First-principles data

Task: estimate the PBE result for LiBe2BO4 [Pmn2_1].
Answer: volume of the unit cell (16 atoms) 114.7 Å³ and volume per atom 7.170 Å³

Task: estimate the r²SCAN+rVV10 result for HgTi4Se8I [R3m].
Answer: conventional cell volume (hexagonal axes, 42 atoms) 1425 Å³

Task: estimate the r2SCAN result for Sc3HfN4 [Cmmm].
Answer: cell volume V 183.0 Å³ and number of atoms in the cell 16

Task: estimate the r2SCAN result for Ca2CuPS [P6_3/mmc].
Answer: cell volume 202.2 Å³ and number of formula units Z 2

Task: estimate the r2SCAN result for zinc-blende AlSb.
Answer: cell volume 236.5 Å³ and number of formula units Z 4

Task: estimate the MACE-MPA-0 (machine-learned potential) result for Al4PAs3 [Pc].
Answer: unit-cell volume 362.6 Å³ and number of formula units Z 2

Q: What does PET-MAD-S 1.6 (machine-learned potential) give for rutile SnO2 [P4_2/mnm]?
A: The volume of the conventional unit cell (6 atoms) is 72.50 Å³.

Q: What does MACE-MPA-0 (machine-learned potential) give for TiSnPt2S8 [C2/m]?
A: The unit cell volume (24 atoms) is 512.1 Å³.

Task: estimate the PBEsol result for Ga5AlN6 [P31m].
Answer: conventional cell volume (Z = 1) 134.7 Å³

Task: estimate the r²SCAN+U result for FeCO3 [C2/c].
Answer: unit cell volume 195.8 Å³ and number of formula units Z 4

Q: What does PET-OMAD-S (machine-learned potential) give for Y6ScInN8 [C2/m]?
A: The conventional cell volume is 437.2 Å³, the number of formula units Z is 2 and the volume per atom is 13.66 Å³.

Task: estimate the PBEsol+D3(BJ) result for KGeO6I [P312].
Answer: cell volume V (9 atoms) 128.9 Å³

Task: estimate the PBEsol result for YScCu2 [Fm-3m].
Answer: volume of the unit cell 293.5 Å³ and number of formula units Z 4

Q: What does HSE06 give for Ge13Si4 [Fd-3m]?
A: The cell volume V (Z = 8) is 3464 Å³.

Q: What does BLYP+D3 give for HgO [P3221]?
A: The unit-cell volume (6 atoms) is 99.38 Å³.

Q: What does LDA give for ordered Hf0.5Ti0.5O2 [P-4m2]?
A: The unit cell volume (6 atoms) is 59.96 Å³ and the volume per atom is 9.993 Å³.

Task: estimate the PBEsol result for Ca2Ni2Cu [Immm].
Answer: unit cell volume 177.7 Å³, number of atoms in the cell 10 and volume per atom 17.77 Å³

Q: What does PBEsol give for Cs2PtS2 [Immm]?
A: The cell volume (Z = 2) is 278.9 Å³.

Q: What does r²SCAN+D4 give for YSeCl [Pnma]?
A: The unit-cell volume is 311.6 Å³ and the number of formula units Z is 4.

Q: What does r²SCAN+rVV10 give for BiSc3Te6 [Cm]?
A: The unit-cell volume (Z = 2) is 636.2 Å³.

Task: estimate the r2SCAN result for CaCu2(P2O7)2 [P-1].
Answer: unit cell volume (Z = 2) 528.8 Å³ and volume per atom 12.59 Å³

Task: estimate the r2SCAN result for CaCuSb [P6_3/mmc].
Answer: unit cell volume (Z = 2) 140.2 Å³ and volume per atom 23.36 Å³

Task: estimate the revTPSS result for diamond cubic Si [Fd-3m].
Answer: volume of the conventional unit cell (8 atoms) 160.8 Å³

Q: What does PBEsol give for NaAlSe2 [I-42d]?
A: The volume of the conventional unit cell is 412.5 Å³ and the number of formula units Z is 4.